crystal  symmetry  case  theory  remark  result
K3Na2SnP3  Cmce  Al on Sn's site  HSE06  -  donor level (1+/0) above Ev 0.55 eV; donor level (1+/0) below Ec 1.27 eV; acceptor level (0/1-) above Ev 0.59 eV; acceptor level (0/1-) below Ec 1.24 eV
monoclinic Sr4CaSnS6  No. 12  -  LDA  -  mean atomic volume 24.8 Å³ per atom
cubic ScHfNiCu  No. 216  -  r2SCAN  -  heat of formation -0.30 eV per atom
Mg3RhAg2  -  (101)-oriented slab, about 9 Å thick (on the ordered crystal's own axes), with Cd for the outermost Ag  PBEsol  doubtful  DOS near EF (about ±0.2 eV) 0.429 states/eV per atom
K2C4O2S2·2H2O  P21/c  -  r2SCAN and r2SCAN+rVV10  -  highest polar longitudinal optical phonon frequency 3665 cm^-1
Rb3Co(NO3)Cl4  Pnma  -  r2SCAN+U  -  energy offset ΔE to the next same-spin valence band 0.00 eV
orthorhombic Ca2CuSi  No. 38  -  r2SCAN  -  worst-axis resistivity scaling figure of merit ρ0 × λ 36.6 ×10⁻¹⁶ Ω m²
orthorhombic UBC  No. 63  -  r2SCAN  -  mean atomic volume 12.2 Å³ per atom
orthorhombic CrI2  No. 36  -  r2SCAN+U+rVV10  -  size of the spin moment per chromium atom with spin-orbit interaction included 3.74 μ_B
tetragonal Mo4Cr  No. 87  -  r2SCAN  -  elastic shear modulus 119 GPa; Young modulus 303 GPa; Poisson ratio (ν) 0.28; theoretical density 9.64 g cm⁻³; B 225 GPa; Ranganathan–Ostoja-Starzewski anisotropy index 0.36
SrCuScSeS2  Cmcm  holes  r2SCAN+SOC  The undoped crystal's own electrons and holes change the coefficient by 10 μV/K or more up to 10¹⁸ per cm³ at 900 K, and the second set's often at heavier doping and lower temperature too. Those values hang on the gap, and on giving electrons and holes the same relaxation time. r2SCAN usually makes a gap too narrow. HSE06 gives these bands a gap of 1.68 eV  Seebeck coefficient S at T = 900 K and doping concentration 1e+18 cm⁻³ 606 μV K⁻¹; Seebeck coefficient S at T = 900 K and doping concentration 1e+19 cm⁻³ 495 μV K⁻¹; Seebeck coefficient S at T = 900 K and doping concentration 1e+20 cm⁻³ 302 μV K⁻¹; Seebeck coefficient S at T = 900 K and doping concentration 1e+21 cm⁻³ 125 μV K⁻¹
LiMgPtCd  F-43m  -  r2SCAN+rVV10  -  mean atomic volume 15.9 Å³ per atom
monoclinic Pd2InF8  No. 12  -  r2SCAN  -  minimum first-shell distance around In 2.064 Å; longest In–neighbour distance in the first coordination sphere 2.088 Å
UNiGe  Pnma  -  r2SCAN  -  compression modulus 94 GPa
tetragonal Dy4SnTe3  No. 139  -  r2SCAN  -  elastic shear modulus 37 GPa; Young modulus 93 GPa
tetragonal Cs3RhCl7  No. 127  -  r2SCAN+rVV10  -  calculated bandgap 0.16 eV